First-principles data

RbLiHgCl4 (Ama2) | r²SCAN+rVV10 | density: 3.64 g/cm³ | energy above competing phases: 42 meV/atom | cohesive energy: 2.82 eV/atom